Calculated properties

Formula; Symmetry; System; Functional; Remark; Result
SrGeS2; Pm, No. 6; -; r²SCAN; -; "frequency ω of the strongest infrared-active mode 125 cm-1; band strength A of the most intense IR absorption 933 km/mol; sum of infrared (IR) band intensities 1834 km/mol; max. polar LO freq. 380 cm-1"
NGO; Pnma, No. 62; under biaxial strain of +3% in the (001) plane, other dimensions fixed; LAK; -; net spin moment 0.60 μ_B/atom
AlF3(10−10) (rhombohedral trifluoride structure)/Ta(110) interface; -; -; r2SCAN+rVV10; this method failed a lab check: a work of adhesion's change between two substrates; "ideal work of separation 1.29 J/m²; work of adhesion (capped at twice the metal surface energy) 1.29 J/m²; equilibrium contact angle 123 degrees"
cuspidine-type Gd4Ga2O9; -; at a temperature of 300 K; r²SCAN; -; "single-grain lattice thermal conductivity κl (a axis, 100 nm grain) 2.0 W/m·K; intragrain lattice thermal conductivity along b for a grain size of 100 nm 1.7 W/m·K; c-axis lattice thermal conductivity of a single 100 nm grain 1.5 W/m·K"
CoAl3; Pnma; -; r²SCAN; -; "square root of the per-axis mean-square displacement (MSD) of Co at 298 K 0.068 Å; square root of the per-axis mean-square displacement (MSD) of Al at 298 K 0.084 Å"
Sn4GeSe10; C2/m, No. 12; -; rVV10; -; enthalpy of formation -0.25 eV per atom
vertical HfSeS/ZrS2 heterostructure of monolayers; -; -; r2SCAN+rVV10; -; "binding energy between the layers 13.56 meV Å⁻²; interlayer distance 3.322 Å; interlayer dipole step -0.031 eV"
B6Sb; R-3m, No. 166; -; r²SCAN; -; "bulk-to-shear modulus ratio 1.15; longitudinal acoustic velocity 9.20 km/s; shear sound velocity 5.84 km/s; mean acoustic wave velocity 6.42 km/s; Debye temperature θD 878 K; minimum lattice thermal conductivity 2.4 W/m·K"
Zr2SSe2Te; Cm; -1.5% uniaxial strain along [010]; r2SCAN+D3(BJ); -; "unit-cell parameter a 14.38 Å; b 3.744 Å; c-axis length 6.601 Å; crystallographic density Dx 5.242 g/cm3; average nearest-neighbor distance 2.655 Å; shortest Zr–neighbor distance in the first coordination shell 2.554 Å"
Heusler Ni2MnIn; -; -; r²SCAN; -; "mean phonon frequency 166 cm-1; Debye temperature from the mean phonon frequency 318 K; E_ZPE 30.8 meV/atom; mass-specific isochoric heat capacity at 298 K 0.328 J g⁻¹ K⁻¹"
Y4RuIr2; R-3m, No. 166; -; r²SCAN; -; "elastic constant C11 153 GPa; elastic constant C12 77.5 GPa; elastic constant C13 85.9 GPa; elastic constant C33 140 GPa; elastic constant C44 57.0 GPa; elastic constant C14 19.9 GPa"
strontium metatantalate; P4/mmm, No. 123; -; TPSS; -; "photon energy at which the absorption coefficient reaches 10 μm⁻¹ 3.461 eV; reflectivity at 589 nm 16.97 %; n(589 nm) 2.401; imaginary refractive index (589 nm) 0.000; n(193 nm) 1.106; imaginary refractive index (193 nm) 1.627"
F-43m AlAs(110) on Pca21 Bi2MoO6(100); -; -; r2SCAN+rVV10; -; "ideal work of separation 1.40 J/m²; shortest interatomic distance across the interface 1.79 Å; dipole potential step across the interface 0.441 eV"
CaRh3ZnGa; P-6m2, No. 187; -; r²SCAN; -; "electric field gradient Vzz at Ca 0.28 ×10²¹ V/m²; electric field gradient asymmetry η at the calcium nucleus 0.00; size of the Ca NMR quadrupolar coupling CQ 0.276 MHz; position of the highest-frequency peak in the calcium NQR spectrum 0.059 MHz; electric field gradient Vzz at Rh -5.96 ×10²¹ V/m²; electric field gradient asymmetry η at the rhodium nucleus 0.44"
YMg11Ni; C2/m, No. 12; -; r²SCAN; -; "N_4d(EF) of Y in states/(eV·Y atom) 1.88; N_3d(EF) of Ni in states/(eV·Ni atom) 0.67"
Sc3Zr2Ni2; C2/m, No. 12; -; r²SCAN; -; B0 86 GPa
Tb4FeGa6Ge6; Im-3m, No. 229; -; r²SCAN; -; "mean net atomic charge of Tb from Bader analysis 1.47 e; mean net atomic charge of Fe from Bader analysis 0.15 e; mean net atomic charge of Ga from Bader analysis -0.28 e; mean net atomic charge of Ge from Bader analysis -0.72 e"
ScIn(BO3)2; R-3, No. 148; O vacancy (V(O)), Δμ at the growth limit of lowest defect ΔHf; r2SCAN with HSE06 band edges; -; "ΔEf(q = +2) with the Fermi energy at the VBM -3.20 eV; ΔEf(q = +1) with the Fermi energy at the VBM -0.01 eV; ΔEf(q = 0) with the Fermi energy at the VBM 2.75 eV; ΔEf(q = -1) with the Fermi energy at the VBM 8.04 eV; ΔEf(q = -2) with the Fermi energy at the VBM 13.47 eV"
In2NP; Pmm2, No. 25; neutral In vacancy (V(In)) (next to 4 P), 24-atom supercell; r²SCAN; -; "average nearest-neighbor outward relaxation at the defect site -0.794 Å; maximum host-atom displacement 2.314 Å"
Pr10C4Br15; P-1, No. 2; -; r2SCAN+rVV10; -; "elastic constant C44 28.2 GPa; elastic constant C55 10.8 GPa; elastic constant C66 14.0 GPa; elastic constant C14 -3.9 GPa; elastic constant C15 -1.9 GPa; elastic constant C16 3.0 GPa"
BaCaAl4; P-3m1, No. 164; -; r²SCAN; -; "Ba 5p orbital occupancy per atom 5.9; occupied Ba 5p band center relative to the Fermi level -13.55 eV; Al 3p orbital occupancy per atom 2.5; occupied Al 3p band center relative to the Fermi level -2.55 eV"
RbK2NpCl6; P2_1/c, No. 14; -; r2SCAN+U; -; "E_hull 38 meV/atom; crystallographic density Dx 3.03 g/cm3"
Th2CoAu; P2_1/m, No. 11; -; r²SCAN; -; "electric field gradient Vzz at Co 2.85 ×10²¹ V/m²; electric field gradient asymmetry η at the cobalt nucleus 0.90; size of the Co NMR quadrupolar coupling CQ 29.0 MHz; position of the highest-frequency peak in the cobalt NQR spectrum 5.67 MHz"
Na3OsN3; Cmcm, No. 63; -; r²SCAN; -; "Os 5d orbital occupancy per atom 5.4; centroid of the occupied Os 5d PDOS (E_VBM = 0) -3.56 eV; N 2p orbital occupancy per atom 4.1; centroid of the occupied N 2p PDOS (E_VBM = 0) -1.98 eV"